Formula & Space group & Method & Remark & Result \\
\hline
ScPtBi & F-43m & r2SCAN+rVV10 & only rough, in a semimetal & intermediate principal plasma energy normalized to the largest 1 \\
CuSn2Sb3 & P3m1 & r2SCAN+rVV10 & - & intermediate principal plasma energy normalized to the largest 0.93; α$_{sol}$ (flat surface) 32 %; visible light transmission (VLT) at 200 nm film thickness 0.00 %; LSPR quality factor −ε′/ε″ (λ = 555 nm) 0.09; reflectivity at 555 nm 57 %; reflectance contrast between polarisations at 555 nm 18 points \\